## GaLuSr3O6 (#167)
HSEsol results
unit cell volume (hexagonal axes): 895.0 Å³
number of atoms in the cell: 66

## RuNbO4 (Cmmm)
DFT (PBEsol) results
unit cell volume (12 atoms): 132.4 Å³

## SrRb2P4O12 (#82)
r2SCAN meta-GGA results
conventional cell volume (38 atoms): 595.8 Å³
volume per atom: 15.68 Å³

## Al2GaInSe6 (#146)
DFT (PBE) results
cell volume (hexagonal axes): 678.7 Å³
number of formula units Z: 3

## MoTiSi4 (#11)
DFT (PBEsol) results
volume of the conventional unit cell: 167.9 Å³
number of formula units Z: 2
volume per atom: 13.99 Å³

## TaBiO4 (#115)
r2SCAN meta-GGA results
cell volume (6 atoms): 74.52 Å³
volume per atom: 12.42 Å³

## tetragonal FeTe (#129)
HSE06+D3 results
remark: D3 may have made this false
unit cell volume (Z = 2): 96.36 Å³

## GaIn4AlP4As2 (#8)
DFT (PBEsol) results
volume of the unit cell (24 atoms): 588.2 Å³

## Sc2MgSiSe6 (#148)
OFR2 results
unit-cell volume (hexagonal axes): 666.3 Å³
number of formula units Z: 3
volume per atom: 22.21 Å³

## Cu2SiSTeSe (P21)
r2SCAN meta-GGA results
unit cell volume (12 atoms): 253.3 Å³

## V3WMo8 (Immm)
r2SCAN meta-GGA results
cell volume V: 360.5 Å³
number of formula units Z: 2

## Sr4Sn3VO12 (Fmmm)
r2SCAN+U results
unit cell volume: 1034 Å³
number of formula units Z: 4

## CoBa2O3I (#129)
r2SCAN+U+rVV10 results
unit-cell volume: 285.6 Å³
number of atoms in the cell: 14

## TiCaAs2O8 (#12)
HSE06 hybrid DFT results
unit cell volume (24 atoms): 320.0 Å³
volume per atom: 13.33 Å³

## Hg3Cd2STe4 (#8)
SG4 results
cell volume V (20 atoms): 647.6 Å³

## NiSn (P63/mmc)
DFT (PBEsol) results
conventional cell volume (4 atoms): 67.04 Å³
volume per atom: 16.76 Å³

## ordered Ta0.5Nb0.5Pt3 (#123)
DFT (PBE) results
cell volume (8 atoms): 127.7 Å³

## Ta2MgSrN4 (#119)
DFT (PBE) results
cell volume V: 193.9 Å³
number of atoms in the cell: 16

## ThSrAs2 (#166)
r2SCAN+rVV10 results
unit-cell volume (hexagonal axes, Z = 3): 351.8 Å³
volume per atom: 29.32 Å³

## ZrMoGe2Si2 (C2/m)
r2SCAN meta-GGA results
volume of the unit cell: 191.2 Å³
number of formula units Z: 2

## ordered MgSe0.4Te0.6 (#160)
MACE-MPA-0+D3(BJ) (machine-learned potential) results
unit-cell volume (hexagonal axes): 903.1 Å³
number of atoms in the cell: 30

## NiSi2 (#123)
r2SCAN meta-GGA results
volume of the conventional unit cell: 38.96 Å³
number of atoms in the cell: 3
volume per atom: 12.99 Å³

## NbGaO4 (#12)
PET-MAD-S 1.6 (machine-learned potential) results
unit cell volume: 299.1 Å³
number of formula units Z: 4

## TiO2 (P3221)
SevenNet-0 (machine-learned potential) results
unit cell volume (9 atoms): 181.2 Å³